Computed values

## ilmenite-type calcium metaplumbate
r²SCAN results
cell volume V (hexagonal axes, Z = 6): 433.8 Å³

## In2GaAs3 (Cc)
PET-OMat-S (machine-learned potential) results
cell volume V: 661.8 Å³
number of formula units Z: 4
volume per atom: 27.58 Å³

## Ti$_{2}$NBr (P$\bar{6}$m2)
PBEsol results
cell volume V (4 atoms): 52.60 Å³
volume per atom: 13.15 Å³

## CaHgBiF (P4/nmm)
PBEsol results
cell volume V (Z = 2): 180.9 Å³